## Ba8 Ir1 Zn2 in C2/m
r2SCAN+rVV10 results
energy above the convex hull: 67 meV per atom
cohesive energy: 2.72 eV per atom
calculated density: 4.31 g/cm^3
ΔEf with SOC: -0.092 eV per atom

## Li6 Nb1 O6 Rb1 in R-3m
r²SCAN results
energy above the convex hull: 0.0 meV per atom
cohesive energy: 4.72 eV per atom
calculated density: 3.69 g/cm^3

## Ra3Cm2MoO9 in P-3m1
r²SCAN results
energy above the convex hull: 0.0 meV per atom
cohesive energy: 5.86 eV per atom
calculated density: 9.31 g/cm^3
M_tot: 0.00 μB per formula unit
ΔEf with SOC: -2.974 eV per atom

## Ba6 Ir1 Sr3 in Cmcm
r²SCAN results
energy above the convex hull: 26 meV per atom
cohesive energy: 2.58 eV per atom
calculated density: 3.71 g/cm^3
ΔEf with SOC: -0.090 eV per atom

## Sr3CaI8 in R-3m
r2SCAN+rVV10 results
energy above the convex hull: 14 meV per atom
cohesive energy: 3.55 eV per atom
calculated density: 4.12 g/cm^3
ΔEf with SOC: -1.888 eV per atom

## Ca1 Cl8 Li2 U1 in P-1
r2SCAN+U results
energy above the convex hull: 29 meV per atom
calculated density: 2.87 g/cm^3

## CsBaVTe4 in P21/m
r2SCAN+rVV10 results
energy above the convex hull: 65 meV per atom
cohesive energy: 3.65 eV per atom
calculated density: 5.06 g/cm^3
ΔEf with SOC: -1.084 eV per atom

## F6 Si1 V1 in R-3
r2SCAN+U results
energy above the convex hull: 0.0 meV per atom
calculated density: 3.48 g/cm^3

## K2F3 in Imma
r²SCAN results
energy above the convex hull: 21 meV per atom
cohesive energy: 3.25 eV per atom
calculated density: 2.32 g/cm^3

## Br1 P5 Sr8 in I-4
r2SCAN+rVV10 results
energy above the convex hull: 0.0 meV per atom
cohesive energy: 3.94 eV per atom
calculated density: 3.90 g/cm^3

## C10H10O2S2 in P21
r2SCAN+rVV10 results
energy above the convex hull: 179 meV per atom
cohesive energy: 4.85 eV per atom
calculated density: 1.58 g/cm^3

## Na2 S3 Zn2 in C2/c
r²SCAN results
energy above the convex hull: 2 meV per atom
cohesive energy: 3.12 eV per atom
calculated density: 3.19 g/cm^3